We ran r²SCAN on CrMn2Co [Fm-3m] (remark: metallic, and in good metals electrons carry most of the heat) and found that its Pugh's ratio B/G is 1.41, its speed of sound (longitudinal) is 5.51 km/s, its shear-wave speed c_s is 3.32 km/s, its average speed of sound is 3.68 km/s, its T_D is 469 K and its κ_ph,min is 1.2 W m⁻¹ K⁻¹.

We ran r²SCAN on Ge2Mg4PtRu [P-6m2] (remark: metallic, and in good metals electrons carry most of the heat) and found that its Pugh's ratio B/G is 1.72, its speed of sound (longitudinal) is 5.26 km/s, its shear-wave speed c_s is 3.01 km/s, its average speed of sound is 3.34 km/s, its T_D is 383 K and its κ_ph,min is 0.93 W m⁻¹ K⁻¹.

When half-Heusler AuHoPb is calculated with r²SCAN (remark: metallic, and in good metals electrons carry most of the heat), the Pugh's ratio B/G is 2.07, the speed of sound (longitudinal) is 3.34 km/s, the shear-wave speed c_s is 1.81 km/s, the average speed of sound is 2.02 km/s, the T_D is 204 K and the κ_ph,min is 0.44 W m⁻¹ K⁻¹.

We ran r²SCAN on tarbuttite (HO5PZn2) and found that its Pugh's ratio B/G is 2.16, its speed of sound (longitudinal) is 5.51 km/s, its shear-wave speed c_s is 2.95 km/s, its average speed of sound is 3.29 km/s, its T_D is 443 K and its κ_ph,min is 1.3 W m⁻¹ K⁻¹.

When Pt6ZnGa8 [R-3] is calculated with r²SCAN (remark: metallic, and in good metals electrons carry most of the heat), the Pugh's ratio B/G is 3.15, the speed of sound (longitudinal) is 4.28 km/s, the shear-wave speed c_s is 2.02 km/s, the average speed of sound is 2.28 km/s, the T_D is 267 K and the κ_ph,min is 0.72 W m⁻¹ K⁻¹.

We ran r2SCAN+rVV10 on C4H7AgN2O3 [C222_1] and found that its Pugh's ratio B/G is 2.54, its speed of sound (longitudinal) is 4.31 km/s, its shear-wave speed c_s is 2.19 km/s, its average speed of sound is 2.45 km/s, its T_D is 353 K and its κ_ph,min is 1.1 W m⁻¹ K⁻¹.

We ran r²SCAN on Au2SnZn2 [I4/mmm] (remark: metallic, and in good metals electrons carry most of the heat) and found that its Pugh's ratio B/G is 5.38, its speed of sound (longitudinal) is 3.20 km/s, its shear-wave speed c_s is 1.24 km/s, its average speed of sound is 1.40 km/s, its T_D is 157 K and its κ_ph,min is 0.45 W m⁻¹ K⁻¹.

When GaSc6Si2 [Immm] is calculated with r²SCAN (remark: metallic, and in good metals electrons carry most of the heat), the Pugh's ratio B/G is 1.54, the speed of sound (longitudinal) is 6.52 km/s, the shear-wave speed c_s is 3.85 km/s, the average speed of sound is 4.26 km/s, the T_D is 464 K and the κ_ph,min is 1.1 W m⁻¹ K⁻¹.

We ran r²SCAN on BHfN3Zr3 [Pm-3m] (remark: metallic, and in good metals electrons carry most of the heat) and found that its Pugh's ratio B/G is 1.46, its speed of sound (longitudinal) is 7.37 km/s, its shear-wave speed c_s is 4.41 km/s, its average speed of sound is 4.88 km/s, its T_D is 626 K and its κ_ph,min is 1.7 W m⁻¹ K⁻¹.

We ran r2SCAN+rVV10 on AuGeTe [Pmn2_1] (remark: metallic, and in good metals electrons carry most of the heat) and found that its Pugh's ratio B/G is 2.56, its speed of sound (longitudinal) is 2.60 km/s, its shear-wave speed c_s is 1.32 km/s, its average speed of sound is 1.48 km/s, its T_D is 149 K and its κ_ph,min is 0.34 W m⁻¹ K⁻¹.

When Nb5O17Sr5 [Pnnm] is calculated with r²SCAN (remark: metallic, and in good metals electrons carry most of the heat), the Pugh's ratio B/G is 1.78, the speed of sound (longitudinal) is 6.26 km/s, the shear-wave speed c_s is 3.55 km/s, the average speed of sound is 3.94 km/s, the T_D is 490 K and the κ_ph,min is 1.3 W m⁻¹ K⁻¹.

We ran r²SCAN on Cu2O2SeTeY2 [P4mm] and found that its Pugh's ratio B/G is 2.43, its speed of sound (longitudinal) is 4.55 km/s, its shear-wave speed c_s is 2.35 km/s, its average speed of sound is 2.63 km/s, its T_D is 302 K and its κ_ph,min is 0.76 W m⁻¹ K⁻¹.

We ran r2SCAN+U on Mn3B7O13F [R3c] and found that its Pugh's ratio B/G is 1.66, its speed of sound (longitudinal) is 8.62 km/s, its shear-wave speed c_s is 4.98 km/s, its average speed of sound is 5.53 km/s, its T_D is 776 K and its κ_ph,min is 2.3 W m⁻¹ K⁻¹.

We ran r²SCAN on Mg2N3Ta [Cmc2_1] and found that its Pugh's ratio B/G is 2.26, its speed of sound (longitudinal) is 6.02 km/s, its shear-wave speed c_s is 3.17 km/s, its average speed of sound is 3.55 km/s, its T_D is 447 K and its κ_ph,min is 1.2 W m⁻¹ K⁻¹.

When AlRh4Sc5 [P4/mmm] is calculated with r²SCAN (remark: metallic, and in good metals electrons carry most of the heat), the Pugh's ratio B/G is 2.27, the speed of sound (longitudinal) is 5.63 km/s, the shear-wave speed c_s is 2.96 km/s, the average speed of sound is 3.31 km/s, the T_D is 383 K and the κ_ph,min is 0.97 W m⁻¹ K⁻¹.

We ran r2SCAN+U on BaMn2O5Pr [P4/mmm] (remark: metallic, and in good metals electrons carry most of the heat) and found that its Pugh's ratio B/G is 1.78, its speed of sound (longitudinal) is 6.02 km/s, its shear-wave speed c_s is 3.41 km/s, its average speed of sound is 3.79 km/s, its T_D is 472 K and its κ_ph,min is 1.2 W m⁻¹ K⁻¹.